DFT results

| compound | symmetry | functional | result |
|---|---|---|---|
| metaboric acid (HBO$_2$) | No. 33 | r2SCAN+rVV10 | cell volume V 106.7 Å³; number of atoms in the cell 16; volume per atom 6.670 Å³ |
| C$_6$H$_{10}$Cl$_4$N$_4$Pt | No. 2 | rVV10 | volume of the conventional unit cell (Z = 1) 310.6 Å³ |
| HfMo3Cl10 | C2/m | r2SCAN+rVV10 | cell volume V (Z = 4) 1566 Å³; volume per atom 27.97 Å³ |
| Nb$_2$Co$_3$Ge (niobium cobalt germanide) | No. 194 | GGA-PBEsol | cell volume 153.2 Å³; number of atoms in the cell 12 |
| ordered Sn$_{0.25}$Ge$_{0.75}$Se$_{0.75}$Te$_{0.25}$ | No. 6 | rev-vdW-DF2 | cell volume 205.9 Å³; number of atoms in the cell 8 |
| SbTeU | No. 129 | r²SCAN | volume of the conventional unit cell (6 atoms) 176.4 Å³ |
| Fe2Pt5Ni3 | C2/m | EAM (force field) | unit cell volume 254.0 Å³; number of atoms in the cell 20 |
| BrI$_4$K$_5$ | No. 139 | GGA-PBEsol | conventional cell volume 830.8 Å³; number of formula units Z 2 |
| BaO$_8$P$_2$Sr$_2$ | No. 166 | r2SCAN0 | volume of the conventional unit cell (hexagonal axes) 513.6 Å³; number of atoms in the cell 39; volume per atom 13.17 Å³ |
| LiTiPtGa | I-4m2 | HSE | cell volume 114.9 Å³; number of atoms in the cell 8 |
| NaIrTe$_2$ (sodium iridium telluride) | No. 164 | SevenNet-0 (machine-learned potential) | unit cell volume (4 atoms) 104.2 Å³ |
| CNH$_6$F | No. 160 | PET-OMat-S+D3(BJ) (machine-learned potential) | cell volume (hexagonal axes, 27 atoms) 221.9 Å³ |
| magnesium orthotitanate (Mg$_2$TiO$_4$) | No. 164 | MACE-MPA-0 (machine-learned potential) | cell volume 164.1 Å³; number of atoms in the cell 14 |
| Sn$_3$Si (tin silicide) | No. 122 | AM05 | unit-cell volume 390.6 Å³; number of formula units Z 4 |
| GeN$_2$V$_3$ | No. 194 | SOGGA11 | unit cell volume (12 atoms) 131.8 Å³ |
| AgNi3Al4 | Cmmm | r2SCAN-L | cell volume V 206.1 Å³; number of atoms in the cell 16 |